Calculated properties

Compound, Space group, Functional, Result
NbSeI3, "C2/c, monoclinic", r2SCAN+D4, cell volume (40 atoms) 1389 Å³
HfTiSi2, Cmmm, optB86b-vdW, unit-cell volume (8 atoms) 127.9 Å³
perovskite SrTaNO2, "I4/mcm, tetragonal", PBEsol, unit cell volume (20 atoms) 256.9 Å³
Ag2CuAsS4, "I-4, tetragonal", r²SCAN, unit-cell volume (Z = 2) 335.5 Å³; volume per atom 20.97 Å³
PtSe, "R-3m, rhombohedral", r2SCAN+D3(BJ), "volume of the unit cell (hexagonal axes, 12 atoms) 235.2 Å³; volume per atom 19.60 Å³"
Ca2Ni4AgSn3, P-4m2, r2SCAN+rVV10, unit-cell volume (10 atoms) 190.5 Å³
Pt3Mg, I4/mmm, PBEsol, cell volume V 121.0 Å³; number of formula units Z 2
CsCu2S2, "I4/mmm, tetragonal", r²SCAN, unit-cell volume (Z = 2) 216.0 Å³
rock salt SnSe, -, r2SCAN+rVV10, cell volume (Z = 4) 214.2 Å³
SrAuIn2Ge, I4mm, r2SCAN+SOC, volume of the unit cell (Z = 2) 245.0 Å³
Mg2CdV2O8, P21/c, r²SCAN, unit cell volume (52 atoms) 670.8 Å³
Mg5STe4, "Imm2, orthorhombic", PET-OMAD-S (machine-learned potential), volume of the unit cell 616.0 Å³; number of formula units Z 2
SrVF6, Fm-3m, r²SCAN, unit-cell volume (32 atoms) 616.0 Å³
NbWMoTe6, "P3m1, trigonal", LDA, cell volume 219.0 Å³; number of formula units Z 1
NbW2MoS8, Pmm2, r2SCAN+D3(BJ), unit cell volume 218.2 Å³; number of formula units Z 1; volume per atom 18.18 Å³
HfSiC2, "P6_3mc, hexagonal", SevenNet-0 (machine-learned potential), unit-cell volume (Z = 2) 104.1 Å³
Hg2ZnCd3SSe5, P3m1, PBE, unit cell volume (12 atoms) 341.2 Å³; volume per atom 28.44 Å³
Y3HgTe2, "Immm, orthorhombic", r2SCAN+rVV10, cell volume (12 atoms) 343.8 Å³; volume per atom 28.65 Å³
In4S2Te3Se, "P1, triclinic", SevenNet-0 (machine-learned potential), unit cell volume (10 atoms) 339.4 Å³; volume per atom 33.94 Å³
VMoSi4, "C2/m, monoclinic", r2SCAN+D3(BJ)-ATM, unit cell volume (Z = 2) 154.0 Å³
marcasite-type OsP2, "Pnnm, orthorhombic", PBE, volume of the conventional unit cell 89.64 Å³; number of atoms in the cell 6
calcite-type GaBO3, R-3c, HSE06, "volume of the conventional unit cell (hexagonal axes, Z = 6) 257.4 Å³"
Zn2Hg2SeS2Te, "Pm, monoclinic", Stillinger-Weber (force field), conventional cell volume 200.4 Å³; number of formula units Z 1
Co2PtNiSi2, "P-4m2, tetragonal", PBEsol, unit-cell volume (6 atoms) 76.31 Å³